{"formula": "RbBiF₄", "sg": "Pnma", "xc": "DFT (r2SCAN)", "magnetic moment [μB/formula unit]": 0.00}
{"formula": "clinopyroxene LiFeSi₂O₆", "sg": "C2/c", "xc": "DFT (r2SCAN)", "magnetic moment per formula unit [μB]": 0.00}
{"formula": "LuPd₂Cd", "sg": "P4/mmm", "xc": "DFT (r2SCAN)", "magnetic moment [μB/formula unit]": 0.00}
{"formula": "BaPtBi₂", "sg": "P4/nmm", "xc": "r2SCAN+rVV10", "net moment per formula unit [μB]": 0.00}
{"formula": "MnMo2S4", "sg": "C2/m", "xc": "DFT (r2SCAN)", "magnetic moment [μB/formula unit]": 0.00}
{"formula": "BaCoN", "sg": "Cmcm", "xc": "DFT (r2SCAN)", "magnetic moment [μB/formula unit]": 0.00}
{"formula": "Cs2Fe(SO4)2", "sg": "C2/m", "xc": "DFT (r2SCAN)", "M_tot [μB per formula unit]": 0.00}
{"formula": "Cr3B4", "sg": "Immm", "xc": "r2SCAN+D4", "remark": "in its own antiferromagnetic order", "total magnetic moment [μB/formula unit]": 0.00}
{"formula": "VCo₃Al₂", "sg": "P4/mmm", "xc": "TASK", "remark": "other calculations of this phase find no net moment", "total magnetic moment [μB per formula unit]": 2.27}
{"formula": "Hf₄VCr₂N₇", "sg": "C2/m", "xc": "DFT (r2SCAN)", "remark": "another spin order may be lower", "total spin moment per formula unit [μB]": 7.95}
{"formula": "Ba₂Pd₅Sn₃", "sg": "Ibam", "xc": "DFT (r2SCAN)", "M_tot [μB per formula unit]": 0.00}
{"formula": "Sc₃AsN", "sg": "Cmcm", "xc": "DFT (r2SCAN)", "total magnetic moment per formula unit [μB]": 0.00}
{"formula": "Nd3Ac5O12", "sg": "P3m1", "xc": "DFT (r2SCAN)", "remark": "4f moments left out", "net magnetic moment [μB/formula unit]": 0.00}
{"formula": "Zr₃Pt₃Sb₄", "sg": "I4̄3d", "xc": "HSEsol", "total spin moment per formula unit [μB]": 0.00}
{"formula": "Sr3FeO4F", "sg": "I4/mcm", "xc": "r2SCAN+U", "total spin moment [μB/formula unit]": 0.00}
{"formula": "LuAlB4", "sg": "Cmmm", "xc": "DFT (r2SCAN)", "magnetic moment [μB/formula unit]": 0.00}
{"formula": "Ti3Fe17", "sg": "I4/mcm", "xc": "DFT (r2SCAN)", "magnetic moment per formula unit [μB]": 43.96}
{"formula": "Mg₃₄SiTe₃₆", "sg": "Pm", "xc": "r2SCAN+rVV10", "magnetic moment per formula unit [μB]": 0.00}
{"formula": "TlCuBiCl6", "sg": "C2", "xc": "GAM", "remark": "other calculations of this phase find no net moment", "total spin moment [μB/formula unit]": 1.00}
{"formula": "ZnNi₂O₃(O₂)", "sg": "C2/m", "xc": "DFT (r2SCAN)", "total magnetic moment [μB per formula unit]": 2.0}
{"formula": "SrPbRu₂O₆", "sg": "I4̄2m", "xc": "DFT-PBE", "remark": "another spin order may be lower", "total spin moment [μB/formula unit]": 3.52}
{"formula": "ThZnC", "sg": "Cmcm", "xc": "DFT (r2SCAN)", "M_tot [μB per formula unit]": 0.00}
{"formula": "Eu₂ZnB₆O₁₂", "sg": "R3̄", "xc": "PBE+U", "remark": "another spin order may be lower", "total spin moment [μB per formula unit]": 14.01}
{"formula": "TlCuZrSe₃", "sg": "Cmcm", "xc": "DFT (r2SCAN)", "total magnetic moment per formula unit [μB]": 0.00}